Computed values

r2SCAN run on PtCoO₂/3C-SiC(110) interface finished: interface energy = -0.39 J/m²
r2SCAN run on tetragonal LaO₂TeY [I4mm], at 600 K finished: median speed (heat carriers along the worst direction) = 2.2 km/s, median lifetime (heat carriers along the worst direction) = 5.8 ps